DFT results

When Ba₂CeAg₂Se₅ [#12] is calculated with r²SCAN+rVV10, the DOS effective mass md* of the conduction band is 20 mₑ, the 300 K effective density of conduction-band states NC is 2.3e+21 cm⁻³, the energy offset of the second conduction band from the first is 0.00 eV, the mh* is 1.0 mₑ, the density of states effective mass of holes is 1.3 mₑ and the Nv at room temperature is 3.6e+19 cm⁻³.
When Na4Er3YSe8 [R-3m] is calculated with r²SCAN+rVV10, the DOS effective mass md* of the conduction band is 1.2 mₑ, the 300 K effective density of conduction-band states NC is 3.2e+19 cm⁻³, the energy offset of the second conduction band from the first is 0.00 eV, the mh* is 0.73 mₑ, the density of states effective mass of holes is 1.4 mₑ and the Nv at room temperature is 4.4e+19 cm⁻³.
We ran r²SCAN+U on Li₂TlCrF₆ [#15] and found that its DOS effective mass md* of the conduction band is 2.8 mₑ, its 300 K effective density of conduction-band states NC is 1.2e+20 cm⁻³, its energy offset of the next same-spin conduction band is 0.09 eV, its absolute energy difference between the majority- and minority-spin conduction band edges is 0.27 eV, its mh* is 6.1 mₑ and its density of states effective mass of holes is 5.3 mₑ.
When V₃S₅ [#1] is calculated with DFT-r2SCAN, the DOS effective mass md* of the conduction band is 4.9 mₑ, the 300 K effective density of conduction-band states NC is 2.7e+20 cm⁻³, the energy offset of the next same-spin conduction band is 0.07 eV, the mh* is 3.2 mₑ, the density of states effective mass of holes is 3.2 mₑ and the Nv at room temperature is 1.5e+20 cm⁻³.
We ran r²SCAN+rVV10 on LiCa₂InCl₆ [#146] and found that its DOS effective mass md* of the conduction band is 1.1 mₑ, its 300 K effective density of conduction-band states NC is 2.9e+19 cm⁻³, its energy offset of the second conduction band from the first is 1.25 eV, its mh* is 4.5 mₑ, its density of states effective mass of holes is 9.5 mₑ and its Nv at room temperature is 7.4e+20 cm⁻³.
We ran r²SCAN+rVV10 on Ca3SbP [R3c] and found that its DOS effective mass md* of the conduction band is 4.1 mₑ, its 300 K effective density of conduction-band states NC is 2.1e+20 cm⁻³, its energy offset of the second conduction band from the first is 0.00 eV, its mh* is 0.54 mₑ, its density of states effective mass of holes is 0.94 mₑ and its Nv at room temperature is 2.3e+19 cm⁻³.
When In₃SCl₇ [#156] is calculated with r²SCAN+rVV10, the DOS effective mass md* of the conduction band is 0.42 mₑ, the 300 K effective density of conduction-band states NC is 6.8e+18 cm⁻³, the energy offset of the second conduction band from the first is 0.36 eV, the mh* is 6.7 mₑ, the density of states effective mass of holes is 11 mₑ and the Nv at room temperature is 8.6e+20 cm⁻³.
We ran DFT-r2SCAN on Na14Mg2S9 [P-3] and found that its DOS effective mass md* of the conduction band is 0.33 mₑ, its 300 K effective density of conduction-band states NC is 4.7e+18 cm⁻³, its energy offset of the second conduction band from the first is 1.36 eV, its mh* is 5.9 mₑ, its density of states effective mass of holes is 7.5 mₑ and its Nv at room temperature is 5.2e+20 cm⁻³.